DFT results

3R-NbS2
functional: optB86b-vdW
exfoliation energy per unit area: 27.5 meV/Å²

CuCd2Cl6 (space group C2/m)
functional: r²SCAN+rVV10
exfoliation energy per unit area: 12.4 meV/Å²
exfoliation energy per atom: 50 meV/atom
exfoliation energy from a more stable stacking: 12.8 meV/Å²
ionisation energy I of the free-standing layer: 7.07 eV

TlPuBr4 (space group C2/m, #12)
functional: r²SCAN+rVV10
exfoliation energy per unit area: 11.1 meV/Å²
exfoliation energy per atom: 69 meV/atom
ionisation energy I of the free-standing layer: 6.00 eV
electron affinity of an isolated layer: 5.12 eV

TaWS4 (space group Pm)
functional: r²SCAN+rVV10
exfoliation energy per unit area: 24.4 meV/Å²
exfoliation energy per atom: 75 meV/atom
monolayer density of states at the Fermi level: 0.34 per eV per atom
Φ_monolayer: 6.02 eV
monolayer thickness excluding van der Waals radii: 3.12 angstrom

CoTaTe3 (space group P21/m)
functional: r²SCAN+rVV10
exfoliation energy per unit area: 21.3 meV/Å²
exfoliation energy per atom: 80 meV/atom
monolayer density of states at the Fermi level: 0.30 per eV per atom
Φ_monolayer: 4.80 eV
net moment μ_net of the free-standing layer: 1.66 μB per formula unit

C14H16CuN2O6 (space group P21/c, #14)
functional: r²SCAN+rVV10
exfoliation energy per unit area: 21.5 meV/Å²
exfoliation energy per atom: 33 meV/atom
interlayer binding energy without relaxation of the isolated layer: 27.8 meV/Å²
ionisation energy I of the free-standing layer: 4.94 eV